Calculated properties

Q: What does r2SCAN give for Sn7Ni2La3 (Cmmm, #65)?
A: The calculated band-gap energy (incl. SOC) is 0.00 eV.

Task: estimate the HSE06 result for Y5BiTe5 (C2/m).
Answer: calculated band-gap energy (incl. SOC) 0.00 eV

Q: What does r2SCAN give for CuPt-type AgPt?
A: The calculated band-gap energy (incl. SOC) is 0.00 eV.

Q: What does HSE06 give for a random alloy of ZnSi0.625Ge0.375N2 (Pna21)?
A: The calculated band-gap energy (incl. SOC) is 4.32 eV and the calculated bowing parameter b of the energy gap is 0.55 eV.

Q: What does r2SCAN give for BiSc6As3P2 (C2/m, #12)?
A: The calculated band-gap energy (incl. SOC) is 0.00 eV.

Task: estimate the r2SCAN+rVV10 result for Bi4Zn2Ba3 (C2/m, #12).
Answer: calculated band-gap energy (incl. SOC) 0.00 eV